| formula | symmetry | method | remark | result |
|---|---|---|---|---|
| NiRaSe₃ | P6₃/mmc, hexagonal | r2SCAN+rVV10 | - | volume of the conventional unit cell 251.0 Å³; number of formula units Z 2 |
| GaBSb₂ | P4̄m2, tetragonal | r2SCAN+D4 | - | volume of the conventional unit cell (4 atoms) 91.80 Å³ |
| ZnSr₂BN₃ | P4/mmm, tetragonal | DFT-PBEsol | - | volume of the conventional unit cell (Z = 1) 108.3 Å³; volume per atom 15.47 Å³ |
| Hf2ZrTiO8 | Amm2 | SevenNet-l3i5 (machine-learned potential) | - | volume of the conventional unit cell 267.6 Å³; number of atoms in the cell 24 |
| C₁₃H₁₁Cl₂NO₂S | P1̄, triclinic | r2SCAN+rVV10 | - | volume of the conventional unit cell 636.6 Å³; number of formula units Z 2 |
| AlSbNP | P3m1, trigonal | rev-vdW-DF2 | - | volume of the conventional unit cell 77.89 Å³; number of atoms in the cell 4 |
| W₃Nb | Fm3̄m, cubic | DFT-r2SCAN | - | volume of the conventional unit cell 260.9 Å³; number of atoms in the cell 16 |
| Ba₄PTe₂Br | I4/mmm, tetragonal | DFT-HSE06 | - | volume of the conventional unit cell 655.1 Å³; number of atoms in the cell 16 |
| AgLaSrSi₃ | Fmmm, orthorhombic | DFT-r2SCAN | - | volume of the conventional unit cell (48 atoms) 1111 Å³ |
| Ag₃PS₄ | P4̄3m, cubic | DFT-r2SCAN | - | volume of the conventional unit cell 174.3 Å³; number of atoms in the cell 8 |
| AlIn₂NAs₂ | I4̄m2, tetragonal | SCAN+rVV10 | - | volume of the conventional unit cell 258.3 Å³; number of formula units Z 2 |
| W₂Al₂O₇ | C2/m, monoclinic | DFT-HSE06 | doubtful: the cell's symmetry or starting geometry may have kept it from a lower structure | volume of the conventional unit cell 239.6 Å³; number of formula units Z 2 |
| InLaO₃ | R3̄c, rhombohedral | SevenNet-0 (machine-learned potential) | - | volume of the conventional unit cell (hexagonal axes, Z = 6) 435.0 Å³ |
| Au₃Pt₂Ba | Cmmm, orthorhombic | DFT-r2SCAN | - | volume of the conventional unit cell 251.1 Å³; number of atoms in the cell 12 |
| PtRu₂V | P4/mmm, tetragonal | DFT-r2SCAN | - | volume of the conventional unit cell 54.96 Å³; number of atoms in the cell 4 |
| AgIn3 | Pm-3m | DFT-PBEsol | - | volume of the conventional unit cell (Z = 1) 90.52 Å³ |